Calculated properties

| Compound | Symmetry | Case | Method | Remark | Result |
|---|---|---|---|---|---|
| rhombohedral CdZn3S3Se | R3m | - | WC | - | density of states within about 0.2 eV of the Fermi energy 0.164 states/eV per atom |
| orthorhombic ScHfPt | Pnma | - | r2SCAN | - | CIELAB lightness L* 73; a* 0.00; CIE b* 6; chroma (C*ab) 6 |
| defect chalcopyrite HgIn2Se4 | - | - | r²SCAN + spin-orbit coupling | The undoped crystal's own electrons and holes change the coefficient by 10 μV/K or more up to 10¹⁸ per cm³ at 900 K, and the second set's often at heavier doping and lower temperature too. Those values hang on the gap, and on giving electrons and holes the same relaxation time. r2SCAN usually makes a gap too narrow. HSE06 gives these bands a gap of 1.33 eV | intrinsic thermopower at 600 K with a scattering rate proportional to the density of states -780 μV/K; intrinsic thermopower at 900 K with a scattering rate proportional to the density of states -515 μV/K |
| orthorhombic Hg2GeO4 | Fddd | negative charge carriers (e⁻) | r²SCAN + spin-orbit coupling | - | maximum PF/τ at 300 K 3.2 ×10¹⁰ W/(m K² s); maximum PF/τ at 600 K 8.7 ×10¹⁰ W/(m K² s); maximum PF/τ at 900 K 16 ×10¹⁰ W/(m K² s) |
| rhombohedral C5N4 | R3c | under an applied pressure of 2 GPa | r²SCAN-L | - | computed direct gap Eg,dir 5.730 eV |
| orthorhombic CaTi2O4 | Pmmn | - | r²SCAN+U | - | mean Bader charge on calcium atoms 1.59 e; mean Bader charge on titanium atoms 2.00 e; mean Bader charge on oxygen atoms -1.40 e |
| IrO2 (110)/monolayer ZrSe2 contact | - | - | r²SCAN+rVV10 | - | energy per unit area to separate the interface into unrelaxed slabs 0.412 J/m2; interfacial separation d_int 2.21 angstrom; WF of the contact 5.98 eV; VL shift on addition of the two-dimensional layer -0.378 eV |
| monoclinic ordered TiSi0.25Ge0.75 | Cm | - | PBEsol | - | cell volume per atom 15 Å³/atom |
| monoclinic Zn3AsBr2I | Pm | neutral bromine vacancy (V_Br) (3-fold site), 28 atoms per supercell, pure elements as reference | HSE06 | doubtful: it includes the strain energy of another functional's geometry | E_f 3.9 eV |
| monoclinic RhSeF | C2/m | T/K = 600 | r²SCAN+rVV10 | - | lattice thermal conductivity κL in the a direction 3.1 W m⁻¹ K⁻¹; phonon thermal conductivity along b 14 W m⁻¹ K⁻¹; κph ∥ c 7.9 W m⁻¹ K⁻¹ |
| Zr6C5 | C2/c | - | r2SCAN | - | number of electrons in occupied 4d states per Zr atom 2.8; number of electrons in occupied 2p states per C atom 3.3; centre of gravity of the occupied C 2p states with respect to the Fermi energy -2.84 eV |
| trigonal Ti6In2N | P-3m1 | (10-10) surface plane, outermost layer TiIn, subsurface 2 Ti | r2SCAN | - | surface energy γ 1.6 J/m2 |